{"formula": "Ga4CuPd3Ba2", "sg": "P-4m2", "xc": "r2SCAN meta-GGA", "ħω_p (intraband, unscreened) [eV]": 4.54, "minimum principal-axis bare plasma energy ħω_p,min [eV]": 3.26, "position of the lowest plasmon resonance [eV]": 11.22, "negative of the ratio of the real to the imaginary part of the permittivity at 633 nm": 0.73, "total solar absorptance of an opaque surface [%]": 32, "visible light transmission (VLT) through a 10 nm film [%]": 34}